First-principles data

Mg4NiSb (#71) by r²SCAN → CIE L* 82, CIELAB a* 1, colour coordinate b* 1, C* 1
Ca3MnI8 (#166) by r2SCAN+U+rVV10 → largest sphere-integrated spin magnetic moment 4.66 μB
Cu2ZnSiSSe3 (#8), Cm order with 50% unlike pairs by r²SCAN → calculated bandgap energy 1.08 eV
Ba2CaTeO6 (#225), point defect V_Ba, in the growth that favours it most by r2SCAN with HSE06 band edges (remark: further charges may be stable) → defect formation energy at mid-gap 0.23 eV